compound & space group & theory & result \\
\hline
TlFeF4 & P4/mbm & r2SCAN+U+rVV10 & unit cell volume (Z = 2) 179.8 Å³ \\
cubic Eu (europium) & Im$\bar{3}$m, no. 229 & AM05 & unit cell volume (2 atoms) 77.70 Å³ \\